{"compound": "hexagonal Hf3Zr3CrBi2", "space_group": "P-62m, No. 189", "method": "DFT (r2SCAN)", "site moments (Cr) [μB]": 2.54}
{"compound": "tetragonal MnPd15Au4", "space_group": "P4/mmm, No. 123", "method": "DFT (r2SCAN)", "site moments (Mn) [μB]": 4.18}